Simulation summary

| formula | symmetry | theory | DOS(EF) [per eV per atom] |
|---|---|---|---|
| PtFeHf₂ | P4/mmm | r²SCAN | 0.58 |
| ScCu5Zn2 | P4/mmm | r²SCAN | 0.42 |
| La3Fe4Al2 | C2/m | r²SCAN | 0.68 |
| Ga₈AgY₂ | P4/mmm | r²SCAN | 0.34 |
| Al₉Rh₃Y₂ | Cmcm | r²SCAN | 0.33 |
| CuPt₁₄Ge | Cmmm | r²SCAN | 0.86 |
| V₂TiC₃ | C2/m | r²SCAN | 0.46 |
| MgCuIn2 | P4mm | r²SCAN | 0.41 |
| La6Sb3Se2S | C2/m | r2SCAN+rVV10 | 0.43 |
| Mg₉Y₂Ca | R3̄m | r²SCAN | 0.72 |
| SrCu9Si2 | I41/amd | r²SCAN | 0.39 |
| Mg2Zn17 | R-3m | r²SCAN | 0.26 |
| Y6Pd13Al4 | Im-3m | r²SCAN | 0.35 |
| Bi2PtO4 | P4/ncc | r²SCAN | 0.15 |
| Al₅AuSc₆ | Cmmm | r²SCAN | 0.52 |
| Ni₈ZrMg₃ | P3m1 | r²SCAN | 0.72 |